We ran rev-vdW-DF2 on TiRu3C2N2 [I4/mmm] (remark: doubtful: it includes the strain energy of another functional's geometry) and found that its formation energy is 0.2 eV/atom.
We ran PET-MAD-S 1.6 (machine-learned potential) on ScGa₂AlN₄ [Cmmm] and found that its formation energy is -1.0 eV/atom.